Computed values

At the HSEsol level, As<sub>27</sub>CuIIn<sub>27</sub> (R3) shows a unit-cell volume (hexagonal axes, 168 atoms) of 4647 Å³ and a volume per atom of 27.66 Å³.
According to TM, Mo<sub>6</sub>Ta<sub>2</sub>Ti (P-31m) has a conventional cell volume (Z = 1) of 144.6 Å³.
At the r²SCAN level, O<sub>3</sub>PTl (P2<sub>1</sub>/c) shows a unit cell volume (Z = 4) of 327.8 Å³.
At the r²SCAN level, K<sub>2</sub>P<sub>2</sub>Pt (Cmcm) shows a cell volume of 491.8 Å³ and a number of formula units Z of 4.
According to r²SCAN, Be<sub>3</sub>C<sub>4</sub>Ta<sub>2</sub> (P6<sub>3</sub>/mmc) has a unit cell volume (Z = 2) of 170.6 Å³ and a volume per atom of 9.480 Å³.
According to PBEsol, LaGaO3 (Pm-3m) has a unit cell volume of 57.79 Å³ and a number of formula units Z of 1.
At the rev-vdW-DF2 level, sellaite (F<sub>2</sub>Mg) shows a cell volume V of 66.84 Å³ and a number of formula units Z of 2.
At the PET-OMAD-S (machine-learned potential) level, CuGa<sub>2</sub>IS<sub>3</sub> (P1) shows a cell volume of 152.7 Å³, a number of formula units Z of 1 and a volume per atom of 21.81 Å³.
At the r²SCAN level, Au2ZnSiS3Se (Cm) shows a cell volume (Z = 2) of 359.3 Å³.
At the PBE level, P (Imma) shows a unit-cell volume (4 atoms) of 64.04 Å³.
According to MACE-MPA-0 (machine-learned potential), O<sub>8</sub>RuTiV<sub>2</sub> (Cm) has a unit-cell volume (Z = 2) of 294.8 Å³.
According to PBEsol, BeCd<sub>2</sub>S<sub>2</sub>Se (Imm2) has a conventional cell volume (12 atoms) of 261.2 Å³ and a volume per atom of 21.77 Å³.